Calculated properties

Compound  Symmetry  Theory  Im ε_inter at ħω = 0.5 eV  Im ε_inter at ħω = 0.75 eV  Im ε_inter at ħω = 1 eV  Im ε_inter at ħω = 1.25 eV  Im ε_inter at ħω = 1.5 eV  Im ε_inter at ħω = 2 eV
Ti3WRh2  P4/mmm  r2SCAN meta-GGA  59  60  45  43  40  24
Cr2Ni9Sb  P4/mmm  r2SCAN meta-GGA  94  56  44  40  46  27